{"compound": "vertical Mo0.25W0.75Te2/WSSe heterostructure of monolayers", "method": "r2SCAN+rVV10", "areal binding energy [meV/Å²]": 17.55, "interlayer distance d [Å]": 3.746, "interface dipole [eV]": -0.019}
{"compound": "TeO2 on HfS3", "method": "r2SCAN+rVV10", "areal binding energy [meV/Å²]": 15.75, "interlayer distance d [Å]": 3.114, "interface dipole [eV]": 0.019}
{"compound": "vertical PdS2/HfSSe heterostructure of monolayers", "method": "r2SCAN+rVV10", "areal binding energy [meV/Å²]": 14.85, "interlayer distance d [Å]": 3.238, "interface dipole [eV]": -0.066}
{"compound": "vertical ScOBr/PdS2 heterostructure of monolayers", "method": "r2SCAN+rVV10", "areal binding energy [meV/Å²]": 11.0, "interlayer distance d [Å]": 3.30, "interface dipole [eV]": -0.0177}
{"compound": "vertical WSe2/Mo0.75W0.25Te2 heterostructure of monolayers", "method": "r2SCAN+rVV10", "areal binding energy [meV/Å²]": 17.3, "interlayer distance d [Å]": 3.73, "interface dipole [eV]": 0.0433}
{"compound": "vertical WTeS/Mo0.5W0.5Te2 heterostructure of monolayers", "method": "r2SCAN+rVV10", "areal binding energy [meV/Å²]": 17.80, "interlayer distance d [Å]": 3.603, "interface dipole [eV]": 0.133}
{"compound": "vertical MgBr2/HfS3 heterostructure of monolayers", "method": "r2SCAN+rVV10", "areal binding energy [meV/Å²]": 12.2, "interlayer distance d [Å]": 3.49, "interface dipole [eV]": -0.0349}
{"compound": "vertical Mo0.75W0.25Te2/PbI2 heterostructure of monolayers", "method": "r2SCAN+rVV10", "areal binding energy [meV/Å²]": 11.59, "interlayer distance d [Å]": 3.866, "interface dipole [eV]": 0.029}